{"compound": "CTe2", "space_group": "P4_2/mnm, #136", "method": "rVV10", "unit-cell volume [Å³]": 208.4, "number of formula units Z": 2}